Calculated properties

compound; symmetry; functional; incompressibility [GPa]
TiPd3Au2 intermetallic; #65; r²SCAN; 177